half-Heusler MgCuBi was studied in DFT (r2SCAN), where its unscreened intraband plasma energy equals 3.31 eV, its ħω of the lowest plasmon equals 13.58 eV, its solar absorptivity of the opaque material equals 50 %, its visible light transmission (VLT) through a 10 nm film equals 21 % and its mean imaginary dielectric constant ε₂ due to interband transitions at wavelengths of 800 to 2500 nm equals 10. full-Heusler Sr2AuBi was studied in r2SCAN+rVV10, where its calculated band-gap energy equals 0.62 eV. HfZr2NbZn8 [R3m, rhombohedral] was studied in DFT (r2SCAN), where its G-modulus equals 78.7 GPa, its elastic modulus (E) equals 195 GPa, its Poisson's ratio ν equals 0.24, its ρ_calc equals 8.46 g/cm³, its modulus of hydrostatic compression equals 125 GPa and its elastic anisotropy index Aᵁ equals 0.00. C8H10O4 [P-1, triclinic] was studied in r2SCAN+rVV10 shifted to the HSE06 gap, where its long-wavelength index of refraction equals 1.63, its ε_inf equals 2.65, its refractive index at a wavelength of 589 nm equals 1.65, its birefringence in the long-wavelength limit equals 0.180, its optical birefringence at 589 nm equals 0.196 and its Abbe number V_d equals 50.